DFT results

Mg$_4$TlAg$_3$ (Im-3m) | RPBE | bulk modulus B: 50 GPa
Mg3Au2In3 (P4/mmm) | DFT (PBE) | ρ: 7.69 g/cm^3 | decomposition energy (negative if stable): 13 meV per atom | cohesive energy per atom: 2.52 eV per atom | density of states at the Fermi energy: 0.36 per eV per atom
Na$_2$TaSbO$_6$ (P2$_1$/c) | DFT (r2SCAN) | high-frequency dielectric constant: 4.22 | min ω$_{opt}$(Γ): 80 cm⁻¹ | highest zone-centre vibrational frequency including the LO shift: 939 cm⁻¹ | mean wavenumber of the polar vibrational modes: 112 cm⁻¹
ThSnC3 (P-3m1) | DFT (r2SCAN) | volume per atom: 16.9 Å3/atom
half-Heusler LiMgSb (F-43m) | hybrid DFT (HSE06) | E$_f$: -0.48 eV per atom
Y2PdBi2 (Pn-3m) | DFT (PBE) | total magnetic moment per atom: 0.00 μ_B/atom
švenekite (calcium dihydrogen arsenate) | the Bethe-Salpeter equation (on r2SCAN's bands) | total oscillator strength per unit volume of the lowest-energy bright exciton: 0.25 per nm³ | singlet–triplet energy gap ΔE$_{ST}$: 381.5 meV | oscillator strength of the first bright exciton along its strongest polarization direction: 0.7 per nm³ | Bethe-Salpeter binding energy E$_b$ of the first singlet exciton: 1.313 eV | E(first bright exciton) − E(S$_1$): 127 meV | energy of the first non-dark singlet exciton relative to the lowest singlet: 0.000 meV
AuCu3-type YIn$_3$ | r2SCAN, from the optical spectrum | ħω_p (Drude): 6.44 eV